Computed values

2H-molybdenum diselenide / GW (G0W0@r2SCAN) / calculated VBM–CBM gap 1.28 eV [experiment: band gap 1.09 eV]
Sc8P3Te3Se (R-3m, #166) / r2SCAN / ωp 2.25 eV / rms Fermi velocity ⟨v_F²⟩^(1/2) 3.07 ×10⁵ m/s / product of resistivity and mean free path 32.8 ×10⁻¹⁶ Ω m² / smallest intraband plasma frequency 1.35 eV / ħω_p (max) 2.59 eV / resistivity scaling figure of merit ρλ for the best axis 25.6 ×10⁻¹⁶ Ω m²